Formula  Symmetry  System  Method  Remark  Result
CoAsTe  P21/c  -  r2SCAN  -  states at Fermi level with spin-orbit coupling 0.12 per eV per atom
InxV1−xN (x = 0.938)  P63mc, No. 186  statistically disordered mixed crystal  r2SCAN  -  mean sizes of spin moments in atomic spheres (V) 1.19 μB
BaZnSnF6  P3  -  r2SCAN  -  shear modulus 22.6 GPa; Young's modulus 58.7 GPa; Poisson ratio 0.30; density 5.37 g/cm³; hydrostatic bulk modulus 47.4 GPa; universal anisotropy index 0.29
Sr-Mg-Au-Zn compound Sr2MgAu2Zn  Ibam, No. 72  -  r2SCAN  -  states at the Fermi level per eV per atom of its element (Sr 4d) 0.83; states at the Fermi level per eV per atom of its element (Au 5d) 0.049; states at the Fermi level per eV per atom of its element (Zn 3d) 0.005
AlGaN2(0001)/HfRu interface  -  -  r2SCAN with HSE06 band edges  this method failed its lab check  electron barrier 1.67 eV; hole barrier 2.52 eV
silver tantalum selenide (Ag3TaSe4)  P-43m, No. 215  -  r2SCAN+rVV10  -  energy above hull 11 meV/atom; cohesive energy 4.01 eV/atom; density 5.85 g/cm³; formation energy with spin-orbit coupling -0.423 eV/atom
AuRb3HCl  P21/m, No. 11  -  r2SCAN+rVV10  -  hole mass (along b) 2.5 m_e; hole mass (at 4° from the normal to the bc plane) 39 m_e; hole mass (at 4° from c) 43 m_e
Y-Ir-Zn compound YIr4Zn8  I4/mmm, No. 139  -  r2SCAN  -  unscreened plasma energy of free electrons 4.98 eV; least unscreened plasma energy over polarisations 4.21 eV; lowest plasmon 14.92 eV; plasmonic quality −ε1/ε2 at 633 nm 0.57; sunlight absorbed by an opaque piece 37 %; daylight through a 10 nm film 46 %
ErRuGa3  Pm-3m  -  r2SCAN  -  colour CIELAB (L*) 78; colour CIELAB (a*) -1; colour CIELAB (b*) 3; colour CIELAB (C*) 4
Cd4Mg2Se5Te  P3m1, No. 156  -  HSE06  -  formation energy -0.93 eV/atom
Na7AsS2  Cmcm, No. 63  (131) surface  r2SCAN+rVV10  -  surface semilocal ionisation energy 2.78 eV; surface semilocal electron affinity 1.19 eV
Mg-Pd-Ag-Au compound Mg4Pd2AgAu  R-3m, No. 166  -  r2SCAN  -  resistivity times mean free path along worst axis 9.89 ×10⁻¹⁶ Ω m²